[BEEF-vdW, on RPBE's structures] L12 PbPt3, (111) surface plane: ΔE_ads of H* (DFT, BEEF-vdW) = -0.39 eV